Formula	Space group	System	Method	Lowest zone-center optical phonon frequency (negative if imaginary) [cm-1]
Ca2Ag8ZnHg	P-6m2, hexagonal	-	DFT (PBEsol)	36.33
AlCl3	R-3	at 6 GPa	r2SCAN+D3(BJ)	142.7
MgTaVO2F8	Cm, monoclinic	-	HSE06+D3(BJ)	50.91
Pd3CuAg2O6	P2/m, monoclinic	in the unit cell of Pd3Ag2AuO6	SevenNet-0 (machine-learned potential)	60.08